DFT results

HSE predicts that Zn5In2Te8 (space group I-4m2) has a mass per unit volume of 5.531 g/cm^3, a mean nearest-neighbor separation of 2.663 angstrom, a length of lattice vector a of 8.741 angstrom, a lattice constant c of 12.39 angstrom and an average nearest-neighbor distance around Te (CN = 3) of 2.698 angstrom.